Compound & Symmetry & Functional & Cell volume (hexagonal axes, 36 atoms) [Å³] \\
\hline
Mg$_5$ZnTe$_3$Se$_3$ & R3 & OFR2 & 1023 \\